Crystal  Symmetry  Theory  Result
Sb2SeTe2  C2/m  rev-vdW-DF2  conventional cell volume (Z = 6) 925.5 Å³; volume per atom 30.85 Å³
FeIrO4  I4_1md  r²SCAN  conventional cell volume 247.4 Å³; number of formula units Z 4; volume per atom 10.31 Å³
SnSb  P4/mmm  PET-MAD-S 1.6 (machine-learned potential)  conventional cell volume (Z = 3) 173.0 Å³; volume per atom 28.83 Å³
alpha-ZrNI  Pmmn  r2SCAN+rVV10  conventional cell volume 145.6 Å³; number of atoms in the cell 6; volume per atom 24.26 Å³
ordered Cs0.5Rb0.5InBr3  Cm  GGA-PBEsol  conventional cell volume 836.5 Å³; number of atoms in the cell 20
ThZrO4  P2/c  r²SCAN  conventional cell volume 163.3 Å³; number of formula units Z 2; volume per atom 13.61 Å³
AlB2-type TiB2  P6/mmm  LDA  conventional cell volume (Z = 1) 24.46 Å³
IrZn2Si  P6_3/mmc  r²SCAN  conventional cell volume 117.4 Å³; number of atoms in the cell 8
CrNiSi  Pnma  GGA-PBEsol  conventional cell volume 139.0 Å³; number of formula units Z 4
MnPt9Sn2  P4/mmm  r²SCAN  conventional cell volume (Z = 1) 190.4 Å³; volume per atom 15.87 Å³
MgPt2AlGa  Fmm2  r²SCAN  conventional cell volume (80 atoms) 1331 Å³
VRu2  Immm  vdW-DF3-opt1  conventional cell volume (Z = 2) 80.59 Å³; volume per atom 13.43 Å³